Simulation summary

Crystal, Symmetry, Case, Theory, Remark, Result, observed
ErCo3Si2, Imma, -, r²SCAN, -, unscreened Drude ħω_p 2.72 eV; minimum Drude plasma frequency over polarization directions 1.84 eV; first (lowest) plasmon energy 19.54 eV; −ε′/ε″ (633 nm) 0.03; solar absorptivity of the opaque material 47 %; daylight transmittance of a 10 nm film 30 %, -
CuMnIn4S8, R3m, -, r2SCAN+SOC, -, spin magnetization 0.16 T, -
WS2, P-6m2, "antisite W on the S sublattice, Wyck. 2h, x/a = 1/3, y/b = 2/3, z/c = 0.08", r2SCAN+rVV10 with HSE06 band edges, -, number of unpaired spins in charge state +1 1; number of unpaired spins in charge state 0 2, -
α-Al2O3, R-3c, Ge on Al's site next to Hf on Al's site, HSE06, some electrons of Ge_Al–Hf_Al(-4) may be the host's own; Ge_Al–Hf_Al(-4) may not be converged; the host may rearrange around Ge_Al–Hf_Al(-4), (2-/4-) level relative to the valence band maximum 8.09 eV; (2-/4-) level's depth below the conduction band minimum 0.02 eV, -
alpha-MnAs, P63/mmc, -, GGA-PBE, -, E_f -0.2 eV per atom, "formation enthalpy = -57.7 kJ/mol, or -0.299 eV/atom (NiAs type, 298 K)"
Co2Ni3Pt2, C2/m, -, r²SCAN, -, mean Bader charge on cobalt atoms 0.42 e; mean Bader charge on nickel atoms 0.19 e; mean Bader charge on platinum atoms -0.71 e, -
TlCuF3, I4/mcm, -, r²SCAN, -, effective mass of electrons in the (001) plane 11 m₀; m_e*[001] 1.7 m₀, -
HgCd3O4, Pmn21, -, r2SCAN+SOC, "The undoped crystal's own electrons and holes change the coefficient by 10 μV/K or more up to 10²⁰ per cm³ at 300 K, up to 10²⁰ at 600 K and up to 10²¹ at 900 K, and the second set's often at heavier doping and lower temperature too. Those values, of which some even have their sign reversed, hang on the gap, and on giving electrons and holes the same relaxation time. r2SCAN usually makes a gap too narrow. HSE06 gives these bands a gap of 0.56 eV", "σ_c/τ (undoped, 300 K) 0.60 ×10¹⁸ per Ω m s; σ_c/τ (undoped, 600 K) 2.1 ×10¹⁸ per Ω m s; σ_c/τ (undoped, 900 K) 4.1 ×10¹⁸ per Ω m s", -
Sr2MnO3S, P4/nmm, -, r²SCAN, -, magnitude of the S quadrupole coupling constant 15.1 MHz; highest S NQR frequency 7.56 MHz, -
La13Al2, P-1, -, r²SCAN, -, N_5d(E_F) of La in states/(eV·La atom) 0.97; N_4f(E_F) of La in states/(eV·La atom) 0.11; N_3p(E_F) of Al in states/(eV·Al atom) 0.41, -
CaP4O11, Cmce, "F incorporated on the O sublattice, 8f (0, 0.13, 0.4)", r2SCAN with HSE06 band edges, -, "0–0 transition energy for hole capture starting from charge state -1 3.84 eV; Franck-Condon shift d_FC for capture of a hole by a center of charge -1 2.13 eV; mean phonon energy of the q → q + 1 hole-capture transition with q = -1 57 meV; HR factor S, lower limit (h⁺ capture, charge state -1) 37.3; crossing-point barrier for nonradiative multiphonon hole capture by the center in charge state -1 0.34 eV; peak emission energy E_em for hole capture at charge -1 (if radiative) 1.71 eV", -
Y6CoBi2, Imm2, -, r2SCAN+rVV10, -, V/N 28 Å³/atom, -
HfPd2In, P4/mmm, +1.6% biaxial strain in the (001) plane, optB88-vdW, -, V/N 19 Å³/atom, -
BaHfSb2O8, C2/m, -, GGA-PBEsol, -, electron effective mass 0.45 m₀, -
HfS2, R-3m, "(0001) surface, outermost layer S, subsurface Hf, S and S", r2SCAN+rVV10, -, outward relaxation of surface S atoms relative to the slab center 0.00 Å, -
YSbTe, P4/nmm, -, r2SCAN+rVV10, -, electric field gradient V_zz at Sb -42.5 ×10²¹ V/m²; electric field gradient asymmetry η at the antimony nucleus 0.00; magnitude of the Sb quadrupole coupling constant 558 MHz; highest Sb NQR frequency 167 MHz; electric field gradient asymmetry η at the tellurium nucleus 0.00, -
Fd-3m ScNi2(100) on P-421m BaS3(001), -, -, r2SCAN+rVV10 with HSE06 band edges, this method failed a lab check: a barrier's change between two metals on one substrate, n-type Schottky barrier height 0.36 eV; p-type Schottky barrier height 2.09 eV, -
Zr6Ru2PtSi6, Immm, -, r²SCAN, -, V/N 17 Å³/atom, -
HfZrTa2Sn2, Fmm2, -, r²SCAN, -, bulk elastic modulus 140 GPa, -
RbScIn2Cl6, R3, -, GGA-PBEsol, without LO-TO splitting, highest optical phonon frequency at Γ 272 cm-1, -
CoTiWO6, P-31c, "(0001) surface, outermost layer half a layer of Co, subsurface 3 O, from the bulk band edges", r2SCAN+U, -, E_vac − E_VBM 6.9 eV, -
TlRuCl6, R-3m, -, r2SCAN+rVV10, -, energy separation to the next valence band of the same spin 0.09 eV, -
LiAl2F7, C2/c, -, DD-RSH-CAM, -, computed excess of the smallest direct bandgap over the fundamental bandgap at the DD-RSH-CAM level 0.00 eV, -
ErMnGe, Pnma, -, r²SCAN, 4f levels left out, computed E_g 0.0 eV, -